Compound & Symmetry & Functional & Strongest Raman line [cm-1] & Strongest Raman line percent of area & Strongest Raman line efficiency [×10⁻⁹ per cm per sr] & Total Raman efficiency [×10⁻⁹ per cm per sr] & Mean electronic permittivity \\
\hline
majindeite (Mg$_2$Mo$_3$O$_8$) & - & r2SCAN+U and r2SCAN & 472 & 20 & 520 & 2700 & 5.53 \\
AgAlSeS & Cc & DFT-r2SCAN & 243 & 43 & 640 & 1500 & 5.68 \\
PbBAsO$_5$ & P3$_1$ & DFT-r2SCAN & 849 & 29 & 220 & 750 & 3.70 \\
langasite-type Ba$_3$Zn$_3$(TeO$_6$)(PO$_4$)$_2$ & - & DFT-r2SCAN & 717 & 20 & 44 & 220 & 3.14 \\